First-principles data

At the r2SCAN+U level, Cu4CoSc2AlF24 (P2/m) shows a formation energy from the elements of -2.58 eV atom⁻¹.

At the PET-OMat-S (machine-learned potential) level, Ni3GeSe2 (P63/mmc) (remark: doubtful: it includes the strain energy of another functional's geometry) shows a formation energy from the elements of -0.24 eV atom⁻¹.

At the SCAN level, Pd5SnGe (P4/mmm) (remark: doubtful: it includes the strain energy of another functional's geometry) shows a formation energy from the elements of -0.56 eV atom⁻¹.

At the DFT (r2SCAN) level, Ni4Be3Si (R-3m) shows a formation energy from the elements of -0.48 eV atom⁻¹.

At the DFT (r2SCAN) level, Ca2FeCu2ZnAs4 (P3m1) shows a formation energy from the elements of -0.61 eV atom⁻¹.

At the DFT (r2SCAN) level, TiCo2Ni6 (C2/m) shows a formation energy from the elements of -0.11 eV atom⁻¹.

At the r2SCAN+rVV10 level, TaC2H6SeCl5 (Cmc21) shows a formation energy from the elements of -0.77 eV atom⁻¹.

At the DFT (r2SCAN) level, Ca2CoPt3 (C2/m) shows a formation energy from the elements of -0.82 eV atom⁻¹.

According to DFT (r2SCAN), BaNi2S3 (P41212) has a formation energy from the elements of -1.10 eV atom⁻¹.

According to DFT (r2SCAN), Nb6BiTe (P4mm) has a formation energy from the elements of -0.14 eV atom⁻¹.

At the r2SCAN+rVV10 level, Cs3Pu4Br12 (Immm) shows a formation energy from the elements of -1.92 eV atom⁻¹.

According to DFT (r2SCAN), Sr2WO4S (P-1) has a formation energy from the elements of -2.71 eV atom⁻¹.